{"formula": "NiB2", "sg": "P63/mmc", "xc": "HSE06 hybrid DFT", "lowest optical-branch frequency at the BZ center (negative for an imaginary mode) [1/cm]": 201.6}
{"formula": "CdZn3Se4", "sg": "R3m", "case": "-1.2% biaxial strain in the (11-20) plane", "xc": "GGA-PBEsol", "lowest optical-branch frequency at the BZ center (negative for an imaginary mode) [1/cm]": 31.47}
{"formula": "AuSn", "sg": "P6/mmm", "case": "cell parameters taken from CuSn", "xc": "r2SCAN meta-GGA", "lowest optical-branch frequency at the BZ center (negative for an imaginary mode) [1/cm]": -98.61}
{"formula": "Au2PtZn", "sg": "P4/mmm", "xc": "HSE06 hybrid DFT", "lowest optical-branch frequency at the BZ center (negative for an imaginary mode) [1/cm]": 85.51}
{"formula": "La2STe", "sg": "P63/mmc", "xc": "HSE06 hybrid DFT", "lowest optical-branch frequency at the BZ center (negative for an imaginary mode) [1/cm]": 61.94}
{"formula": "CHgN2", "sg": "P21/c", "case": "+2.4% uniaxial deformation along [001], cell otherwise fixed", "xc": "r2SCAN+rVV10", "lowest optical-branch frequency at the BZ center (negative for an imaginary mode) [1/cm]": 31.44}
{"formula": "Ru2Pt3Ag", "sg": "P4/mmm", "case": "on the lattice of Ru2Ni3Ag", "xc": "HSE06 hybrid DFT", "lowest optical-branch frequency at the BZ center (negative for an imaginary mode) [1/cm]": 97.94}
{"formula": "FeRuSi8", "sg": "Cmmm", "xc": "SevenNet-0 (machine-learned potential)", "lowest optical-branch frequency at the BZ center (negative for an imaginary mode) [1/cm]": 53.84}
{"formula": "inverse spinel Mg2O4Sn", "sg": "Imma", "xc": "r2SCAN meta-GGA", "lowest optical-branch frequency at the BZ center (negative for an imaginary mode) [1/cm]": 121.8, "average lattice thermal conductivity at 300 K [W/(m·K)]": 24.52, "average κL at 300 K (isotopically pure) [W/(m·K)]": 25.53}
{"formula": "Ca3Cu2Mg", "sg": "P4/mmm", "case": "-0.5% (100) biaxial strain", "xc": "r2SCAN meta-GGA", "lowest optical-branch frequency at the BZ center (negative for an imaginary mode) [1/cm]": 71.12}
{"formula": "N4Ta2Zn", "sg": "Fd-3m", "xc": "r2SCAN meta-GGA", "lowest optical-branch frequency at the BZ center (negative for an imaginary mode) [1/cm]": -153.8}
{"formula": "AgAu4In", "sg": "C2/m", "case": "-1.6% uniaxial deformation along [001]", "xc": "r2SCAN meta-GGA", "lowest optical-branch frequency at the BZ center (negative for an imaginary mode) [1/cm]": 40.84}